{"formula": "ScV3O4Cl4", "sg": "Fmm2", "xc": "r2SCAN+D3(BJ)", "average bond length from V to its 4 closest atoms [Å]": 2.029}